PET-OMat-S (machine-learned potential) predicts that ZrAuIn in F-43m, cubic (-2.25% equibiaxial strain in (111)) has an atomic volume of 22.3 A^3/atom.
DFT (r2SCAN) gives BaSr4O5 in C2/m, monoclinic an average frequency weighted by the Ba partial VDOS of 105 cm-1, an average frequency weighted by the Sr partial VDOS of 140 cm-1 and an average frequency weighted by the O partial VDOS of 284 cm-1.
DFT (r2SCAN) predicts that La2Ni4AlSn3 in P-4m2, tetragonal has a real part of the dielectric function at 633 nm of -0.83 and an ε2 at 633 nm of 13.
BEEF-vdW gives CsRbSbF5 in Amm2, orthorhombic a CBM effective mass of 1.22 m0.
DFT (r2SCAN) gives CaZnSnF6 in P312, trigonal a K0 of 63 GPa.
DFT (r2SCAN) gives SrSc2S4 in Pnma, orthorhombic an effective longitudinal optical phonon frequency of 44 meV.
DFT (r2SCAN) gives CaMg2Zn in Cmcm, orthorhombic a free-carrier plasma energy without interband screening of 5.07 eV, a lowest of the three principal unscreened plasma energies of 4.45 eV, a first (lowest) plasmon energy of 10.59 eV, a plasmonic FOM (−Re ε/Im ε) at 633 nm of 0.87, an absorptance averaged over the solar spectrum in the opaque limit of 25 % and a T_vis of a 10 nm film of 24 %.
DFT (r2SCAN) gives LaIrSiH in P4/nmm, tetragonal a N(EF) including spin-orbit coupling of 0.38 per eV per atom and a cohesive energy with SOC of 5.30 eV atom⁻¹.
hybrid DFT (HSE06) gives copper(III) oxide (Cu2O3) in Cmmm, orthorhombic a max abs(m) in Cu atomic spheres of 1.04 Bohr magnetons and a max abs(m) in O atomic spheres of 0.35 Bohr magnetons.
DFT-PBEsol predicts that Al3AsSb2 in P3m1, trigonal has a CBM effective mass of 0.10 m0.
r2SCAN with HSE06 band edges predicts that C_O in AgAuO2 in P21/c, monoclinic (remark: further charges may be stable) has an unpaired-electron count n_unp at a net charge of 0 of 0.00 and an unpaired-electron count n_unp at a net charge of -1 of 1.
r2SCAN shifted to the HSE06 gap gives SrMg2O3 in Immm, orthorhombic a long-wavelength refractive index of 1.76, an ε∞ of 3.11, a RI at 589 nm of 1.79, a Δn (long-wavelength limit) of 0.044, a birefringence value (Δn) at λ = 589 nm of 0.048 and a Vd of 45.